NbSSe (space group P-3m1)
functional: GFN1-xTB (tight binding)
unit-cell volume (Z = 2): 102.3 Å³